According to r2SCAN with hybrid band edges, the amorphous B<sub>0.9</sub>Al<sub>0.1</sub>O<sub>1.5</sub>/ML WS<sub>2</sub> heterojunction (remark: a learned potential made the glass; this method failed its lab check) has an electron barrier of 3.045 eV and a hole barrier of 4.897 eV.